Simulation summary

Be2Cd2S3Se (space group P3m1)
functional: PET-OMat-S (machine-learned potential)
softest optical mode frequency at q = 0 (negative if unstable): 38.81 cm^-1
mean phonon thermal conductivity κ_ph at a temperature of 300 K: 3.352 W m⁻¹ K⁻¹
basal-plane (⊥ c) lattice thermal conductivity at room temperature: 3.307 W m⁻¹ K⁻¹
κ_L,c(300 K): 3.442 W m⁻¹ K⁻¹
isotropic average of the lattice thermal conductivity tensor at room temperature in the absence of isotopic disorder: 3.401 W m⁻¹ K⁻¹

SrSb₂O₄ (space group R3̄m)
functional: rev-vdW-DF2
atomic volume: 18.5 Å^3/atom

eta-Cu₂In (space group P6₃/mmc), (213̄1) surface, outermost layer Cu, subsurface In and, on the other side, outermost layer In, subsurface Cu
functional: r2SCAN meta-GGA
surface energy γ̄ (mean of top and bottom surfaces): 0.85 J/m²
mean surface stress (f_xx + f_yy)/2 (tension positive): 2.2 N/m

Cs₂TlSbBr₆ (space group P2₁/c)
functional: HSE06 hybrid DFT
calculated bandgap: 1.96 eV

MgCu₄Zn₈ (space group I4/mmm)
functional: r2SCAN meta-GGA
interband contribution to ε_2 at 3 eV: 9.9
interband contribution to ε_2 at 5 eV: 4.0

Sr₂AlTaO₆ (space group P4/mmm)
functional: r2SCAN meta-GGA
per-atom electron population of the occupied Al(3p) states: 0.7
centre of gravity of the occupied Al 3p states with respect to the top of the valence band: -3.94 eV
per-atom electron population of the occupied Ta(5d) states: 2.4
centre of gravity of the occupied Ta 5d states with respect to the top of the valence band: -5.10 eV
per-atom electron population of the occupied O(2p) states: 5.1
centre of gravity of the occupied O 2p states with respect to the top of the valence band: -2.96 eV

RbCu2VS4 (space group Ama2)
functional: DFT (PBEsol)
enthalpy of formation: -0.85 eV per atom

MgCd₂Zn₃Se₆ (space group Pmm2)
functional: DFT (PBEsol)
B_0: 57 GPa

Zr₂CuGe₄ (space group Cmcm)
functional: r2SCAN meta-GGA
Fermi-level DOS projected onto Zr 4d orbitals (per eV per Zr atom): 0.49
Fermi-level DOS projected onto Cu 3d orbitals (per eV per Cu atom): 0.11
Fermi-level DOS projected onto Ge 4s orbitals (per eV per Ge atom): 0.015
Fermi-level DOS projected onto Ge 4p orbitals (per eV per Ge atom): 0.17

AgCdInSe3 (space group Cm), Co on In's site, in the growth that favours it most
functional: r²SCAN+rVV10 with HSE06 band edges
E_f(q = 0, E_F = E_VBM): 0.95 eV
E_f(q = -1, E_F = E_VBM): 1.13 eV

ScGaGe2 (space group I4/mmm)
functional: r2SCAN meta-GGA
enthalpy of formation: -0.32 eV per atom

GdAmV₂O₈ (space group I4̄m2)
functional: r2SCAN meta-GGA
magnitude of the Gd spin magnetic moment with spin-orbit coupling: 6.85 μB
magnitude of the Am spin magnetic moment with spin-orbit coupling: 5.21 μB